DFT results

| Formula | Symmetry | Case | Functional | Remark | Result |
|---|---|---|---|---|---|
| Ni2ScZr2 | R-3 | (2-1-16) face, treated as non-magnetic | r²SCAN | - | E_surf 1.69 J/m^2 |
| FO4PSn | Pnma | conduction electrons | r²SCAN+SOC | - | maximum power factor divided by relaxation time at room temperature 3.0 ×10¹⁰ W/(m K² s); maximum power factor divided by relaxation time at 600 K 8.3 ×10¹⁰ W/(m K² s); maximum power factor divided by relaxation time at 900 K 15 ×10¹⁰ W/(m K² s) |
| Sr2PdGa3Sn4 | P-4m2 | - | r²SCAN | - | enthalpy of formation -0.42 eV/atom |
| SiC(100) (F-43m) grown on cubic LaN(100) | - | - | r²SCAN+rVV10 | - | smallest cross-interface atomic separation 1.26 Å |
| AmLiO6SrTe | Pc | - | r²SCAN shifted to the HSE06 gap | - | direct absorption edge (α = 1 μm⁻¹) 3.32 eV; theoretical energy difference ΔE (absorption onset minus band gap) 0.16 eV; direct absorption edge (α = 10 μm⁻¹) 3.41 eV; 589 nm absorption coefficient due to k-conserving transitions 0.00 per μm; photovoltaic efficiency limit of a 0.5 μm film from direct optical transitions 1.8 % |
| chalcopyrite AlGaN2 | - | Mg at the Al position, at the allowed chemical potentials that minimize its formation energy | r²SCAN with HSE06 band edges | further charges may be stable | formation energy with the Fermi level at midgap 1.03 eV |
| orthorhombic LaO4Ta | - | N at the O position, 4a (0, 0.47, 0.39) | r²SCAN with HSE06 band edges | The perfect crystal gains by a distortion that a defect or a carrier set off in another calculation, so it is probably unstable at 0 K, and these numbers are for the undistorted form | E_ZPL (electron capture, initial charge 0) 3.13 eV; lattice reorganization energy λ (e⁻ capture, initial q = 0) 1.35 eV; mean phonon energy ħω for electron capture at q = 0 54 meV; lower-bound estimate of the Huang–Rhys parameter S for electron trapping in charge state 0 24.9; classical energy barrier to non-radiative electron capture by the defect in charge state 0 0.59 eV; free-to-bound emission peak (radiative electron capture, initial q = 0) 1.78 eV |
| Co2O8OsPa | Cmmm | - | r²SCAN+U | - | minimum osmium–oxygen bond distance d_min 1.82 Å; minimum cobalt–oxygen bond distance d_min 2.00 Å; minimum protactinium–oxygen bond distance d_min 2.01 Å |